Calculated properties

formula  symmetry  system  theory  theoretical band-gap energy [eV]  experiment
rock-salt calcia  Fm-3m  -3% (111) biaxial strain, out-of-plane dimension fixed  DD-RSH-CAM  6.92  unstrained CaO (rock-salt, Fm-3m): band gap 7.09 eV
Ra2MgPaO6  Fm-3m  -  DFT-HSE06  0.00  -